At the r²SCAN+rVV10 level, PaHCl₆ (P1̄) shows a volume of the unit cell of 210.2 Å³ and a number of atoms in the cell of 8. According to r²SCAN+rVV10, RbCuGa₂Cl₈ (P3̄) has a unit-cell volume of 296.8 Å³ and a number of atoms in the cell of 12. At the PBEsol level, SrCaAuAs (F4̄3m) shows a cell volume V (16 atoms) of 395.9 Å³. According to r2SCAN, Co2CuAl3 (P-3m1) has a unit cell volume of 72.12 Å³ and a number of atoms in the cell of 6. At the PBEsol level, AlB2-type scandium diboride shows a unit cell volume (3 atoms) of 29.49 Å³ and a volume per atom of 9.830 Å³. At the r2SCAN level, TiNb₂ (C2/m) shows a volume of the unit cell of 212.3 Å³, a number of atoms in the cell of 12 and a volume per atom of 17.69 Å³. According to PBEsol, InAl₂P₃ (P3m1) has a volume of the conventional unit cell of 132.1 Å³ and a number of atoms in the cell of 6. At the r²SCAN+D4 level, IrSeBr (P63mc) shows a unit cell volume of 137.9 Å³ and a number of atoms in the cell of 6. At the PBE+D3(BJ) level, NaAgCl₂ (R3̄m) shows a unit cell volume (hexagonal axes) of 258.3 Å³ and a number of formula units Z of 3. According to HSE06, CoPtCu2 (C2/m) has a unit cell volume (Z = 2) of 104.1 Å³ and a volume per atom of 13.01 Å³. According to r2SCAN, Sr₂ThTiO₆ (P2₁/c) has a volume of the conventional unit cell of 288.0 Å³ and a number of atoms in the cell of 20. According to optPBE-vdW, Ta₃RhFe₂Al₃ (P6̄2m) has a unit-cell volume (9 atoms) of 134.2 Å³.